First-principles data

## Ca2 Pb1 (Fm-3m)
DFT (PBEsol) results
conventional cell volume (Z = 4): 426.7 Å³
volume per atom: 35.56 Å³